Compound  Symmetry  System  Method  Remark  r²SCAN barrier height Eb for dissociative chemisorption of gaseous H₂S [eV]
monoclinic Sr₂PdIn₃  No. 8  (201̄) slab  the study of a molecule's splitting in DFT (r2SCAN, on a path from the gas that only a learned potential relaxed)  on the first side of (20−1)  0.00